We ran r2SCAN + SOC on conduction electrons in Cu<sub>2</sub>CdSiTeSe<sub>3</sub> (space group Cm, monoclinic) (remark: The undoped crystal's own electrons and holes change the coefficient by 10 μV/K or more up to 10¹⁸ per cm³ at 900 K, and the second set's often at heavier doping and lower temperature too. Those values hang on the gap, and on giving electrons and holes the same relaxation time. r2SCAN usually makes a gap too narrow. HSE06 gives these bands a gap of 1.28 eV) and found that its maximum PF/τ at 300 K with a Seebeck coefficient of at least 100 μV/K in magnitude is 1.2 ×10¹⁰ W/(m K² s), its maximum PF/τ at 600 K with a Seebeck coefficient of at least 100 μV/K in magnitude is 5.0 ×10¹⁰ W/(m K² s) and its maximum PF/τ at 900 K with a Seebeck coefficient of at least 100 μV/K in magnitude is 17 ×10¹⁰ W/(m K² s).
We ran r2SCAN + SOC on p-type carriers in ZrSnO<sub>4</sub> (space group I-4m2, tetragonal) and found that its largest ratio of power factor to scattering time at 300 K is 14 ×10¹⁰ W/(m K² s), its largest ratio of power factor to scattering time at 600 K is 32 ×10¹⁰ W/(m K² s) and its largest ratio of power factor to scattering time at 900 K is 42 ×10¹⁰ W/(m K² s).
When conduction electrons in YSi<sub>3</sub>N<sub>5</sub> (space group P2<sub>1</sub>2<sub>1</sub>2<sub>1</sub>, orthorhombic) is calculated with HSE06 + SOC, the largest ratio of power factor to scattering time at 300 K is 16 ×10¹⁰ W/(m K² s), the largest ratio of power factor to scattering time at 600 K is 18 ×10¹⁰ W/(m K² s) and the largest ratio of power factor to scattering time at 900 K is 19 ×10¹⁰ W/(m K² s).
We ran HSE06 + SOC on p-type carriers in FeRuP<sub>4</sub> (space group P2/m, monoclinic) and found that its largest ratio of power factor to scattering time at 300 K is 13 ×10¹⁰ W/(m K² s), its largest ratio of power factor to scattering time at 600 K is 44 ×10¹⁰ W/(m K² s) and its largest ratio of power factor to scattering time at 900 K is 76 ×10¹⁰ W/(m K² s).
We ran r2SCAN + SOC on conduction electrons in NaGe<sub>3</sub>P<sub>3</sub> (space group Pmc2<sub>1</sub>, orthorhombic) and found that its largest ratio of power factor to scattering time at 300 K is 18 ×10¹⁰ W/(m K² s), its largest ratio of power factor to scattering time at 600 K is 46 ×10¹⁰ W/(m K² s) and its largest ratio of power factor to scattering time at 900 K is 70 ×10¹⁰ W/(m K² s).
We ran r2SCAN + SOC on holes in LiNbO3-type ZnGeO3 (space group R3c) and found that its largest ratio of power factor to scattering time at 300 K is 19 ×10¹⁰ W/(m K² s), its largest ratio of power factor to scattering time at 600 K is 40 ×10¹⁰ W/(m K² s) and its largest ratio of power factor to scattering time at 900 K is 51 ×10¹⁰ W/(m K² s).
We ran r2SCAN + SOC on electrons in AgScF4 (space group P21/c) and found that its largest ratio of power factor to scattering time at 300 K is 3.3 ×10¹⁰ W/(m K² s), its largest ratio of power factor to scattering time at 600 K is 9.2 ×10¹⁰ W/(m K² s) and its largest ratio of power factor to scattering time at 900 K is 16 ×10¹⁰ W/(m K² s).
We ran HSE06 + SOC on holes in C4H5AgN2 (space group P21/c) and found that its largest ratio of power factor to scattering time at 300 K is 11 ×10¹⁰ W/(m K² s), its largest ratio of power factor to scattering time at 600 K is 15 ×10¹⁰ W/(m K² s) and its largest ratio of power factor to scattering time at 900 K is 15 ×10¹⁰ W/(m K² s).